Simulation summary

| compound | space group | functional | result |
|---|---|---|---|
| zinc-blende InP | F-43m | CHGNet 0.3.0 (machine-learned potential) | unit cell volume 211.4 Å³; number of formula units Z 4 |
| tetragonal thallium monoselenide | - | PBEsol | unit cell volume (Z = 8) 441.0 Å³ |
| CsAsCl4 | P21 | r²SCAN | unit cell volume 404.4 Å³; number of formula units Z 2 |
| InGaN2 | P3m1, #156 | PBEsol | unit cell volume 53.68 Å³; number of formula units Z 1 |